Task: estimate the r2SCAN result for a Ga-for-Hf substitution adjacent to a H interstitial in HfZrO4 in #7 (ordered alloy structure).
Answer: binding energy E_b (positive if bound) for Ga_Hf (q = 0) + H_i (q = +1) → (Ga_Hf-H_i) (q = +1) 0.27 eV, binding energy E_b (positive if bound) for Ga_Hf (q = -1) + H_i (q = +1) → (Ga_Hf-H_i) (q = 0) 0.56 eV and binding energy E_b (positive if bound) for Ga_Hf (q = -1) + H_i (q = -1) → (Ga_Hf-H_i) (q = -2) 0.01 eV

Q: What does HSE06 give for N on a lattice site adjacent to an O interstitial in diamond-cubic Ge in #227?
A: The binding energy E_b (positive if bound) for N_Ge (q = +1) + O_i (q = 0) → (N_Ge-O_i) (q = +1) is 0.74 eV, the binding energy E_b (positive if bound) for N_Ge (q = 0) + O_i (q = 0) → (N_Ge-O_i) (q = 0) is 0.82 eV and the binding energy E_b (positive if bound) for N_Ge (q = -1) + O_i (q = 0) → (N_Ge-O_i) (q = -1) is 0.84 eV.

Task: estimate the HSE06 result for an As-for-N substitution adjacent to a Zn-for-Ga substitution in wurtzite GaN (remark: As_N–Zn_Ga can rearrange into a lower defect).
Answer: binding energy E_b (positive if bound) for As_N (q = +1) + Zn_Ga (q = 0) → (As_N-Zn_Ga) (q = +1) 1.25 eV, binding energy E_b (positive if bound) for As_N (q = +1) + Zn_Ga (q = -1) → (As_N-Zn_Ga) (q = 0) 1.16 eV and binding energy E_b (positive if bound) for As_N (q = 0) + Zn_Ga (q = -1) → (As_N-Zn_Ga) (q = -1) 0.11 eV

Q: What does PBE0 give for a Li-for-Be substitution adjacent to a vacancy on the O sublattice in bromellite (BeO) (remark: Li_Be–v_O(-3) is lower with its parts further apart)?
A: The binding energy E_b (positive if bound) for Li_Be (q = -1) + V_O (q = -2) → (Li_Be-V_O) (q = -3) is -1.01 eV.

Q: What does PBE0 give for a Si-for-Ge substitution adjacent to a Si-for-Ge substitution in α-quartz GeO2?
A: The binding energy E_b (positive if bound) for Si_Ge (q = 0) + Si_Ge (q = 0) → (Si_Ge-Si_Ge) (q = 0) is 0.00 eV.

Q: What does HSE06 give for a Mg-for-Zr substitution adjacent to a N-for-O substitution in m-ZrO2?
A: The binding energy E_b (positive if bound) for Mg_Zr (q = -2) + N_O (q = +4) → (Mg_Zr-N_O) (q = +2) is 3.08 eV, the binding energy E_b (positive if bound) for Mg_Zr (q = -2) + N_O (q = +2) → (Mg_Zr-N_O) (q = 0) is 1.52 eV and the binding energy E_b (positive if bound) for Mg_Zr (q = -2) + N_O (q = -1) → (Mg_Zr-N_O) (q = -3) is -0.61 eV.

Q: What does r2SCAN give for a vacancy on the Al sublattice adjacent to a vacancy on the O sublattice in rhombohedral perovskite LaAlO3 (remark: the host may rearrange around v_Al–v_O(+1); the host may rearrange around v_Al(-1); a level of v_Al–v_O may be missing)?
A: The binding energy E_b (positive if bound) for V_Al (q = -1) + V_O (q = +2) → (V_Al-V_O) (q = +1) is 1.72 eV.

Task: estimate the HSE06 result for a Mg-for-Cu substitution adjacent to a vacancy on the O sublattice in cuprite Cu2O (remark: the host may rearrange around Mg_Cu(-1)).
Answer: binding energy E_b (positive if bound) for Mg_Cu (q = -1) + V_O (q = 0) → (Mg_Cu-V_O) (q = -1) 0.40 eV

Q: What does HSE06 give for a Li-for-Zn substitution adjacent to a N-for-O substitution in InGaZnO4 in #10 (ordered alloy structure) (remark: the host may rearrange around Li_Zn–N_O(+6); Li_Zn–N_O(+6) may not be converged; N_O(+5) may not be converged)?
A: The binding energy E_b (positive if bound) for Li_Zn (q = +1) + N_O (q = +5) → (Li_Zn-N_O) (q = +6) is 1.23 eV.

Q: What does HSE06 give for Cu on Zn's site next to interstitial Zn in wurtzite ZnO in P63mc (remark: Cu_Zn–Zn_i(+2) has rearranged away from the named sites)?
A: The binding energy E_b (positive if bound) for E_F at the VBM is 0.40 eV.

Q: What does r2SCAN give for Ti on Hf's site next to interstitial N in monoclinic HfO2 in P21/c (remark: Ti_Hf–N_i can rearrange into a lower defect; N_i can rearrange into a lower defect)?
A: The binding energy E_b (positive if bound) for Ti_Hf (q = 0) + N_i (q = +3) → (Ti_Hf-N_i) (q = +3) is 0.81 eV, the binding energy E_b (positive if bound) for Ti_Hf (q = 0) + N_i (q = +2) → (Ti_Hf-N_i) (q = +2) is 0.51 eV, the binding energy E_b (positive if bound) for Ti_Hf (q = 0) + N_i (q = +1) → (Ti_Hf-N_i) (q = +1) is 0.62 eV and the binding energy E_b (positive if bound) for Ti_Hf (q = 0) + N_i (q = -1) → (Ti_Hf-N_i) (q = -1) is 0.36 eV.

Q: What does HSE06 give for a B-for-Si substitution adjacent to a B-for-Si substitution in HfSiO4 in #141?
A: The binding energy E_b (positive if bound) for B_Si (q = -1) + B_Si (q = -1) → (B_Si-B_Si) (q = -2) is -0.15 eV.

Q: What does r2SCAN give for an Ag-for-Cd substitution adjacent to a vacancy on the Cd sublattice in sphalerite-type CdTe (remark: Ag_Cd–v_Cd can rearrange into a lower defect)?
A: The binding energy E_b (positive if bound) for Ag_Cd (q = -1) + V_Cd (q = 0) → (Ag_Cd-V_Cd) (q = -1) is 0.28 eV and the binding energy E_b (positive if bound) for Ag_Cd (q = -1) + V_Cd (q = -1) → (Ag_Cd-V_Cd) (q = -2) is -0.07 eV.

Q: What does r2SCAN give for Ge on a lattice site adjacent to Sn on a lattice site in Si-I?
A: The binding energy E_b (positive if bound) for Ge_Si (q = 0) + Sn_Si (q = 0) → (Ge_Si-Sn_Si) (q = 0) is 0.01 eV.

Task: estimate the HSE06 result for F on O's site next to Mo on In's site in bixbyite In2O3 in Ia-3.
Answer: binding energy E_b (positive if bound) for Fermi level at the host's own trapped hole's level -1.13 eV, binding energy E_b (positive if bound) for E_F at midgap -1.13 eV, binding energy E_b (positive if bound) for E_F at the CBM -0.48 eV and binding energy E_b (positive if bound) for neutral pair from neutral constituents -0.48 eV

Q: What does HSE06 give for a P-for-Ge substitution adjacent to a P-for-Ge substitution in zinc blende SiGe (ordered alloy structure) (remark: P_Ge–P_Ge(0) can rearrange into a lower defect; P_Ge–P_Ge can rearrange into a lower defect)?
A: The binding energy E_b (positive if bound) for P_Ge (q = +1) + P_Ge (q = +1) + 2 e⁻ → (P_Ge-P_Ge) (q = 0) is -0.05 eV.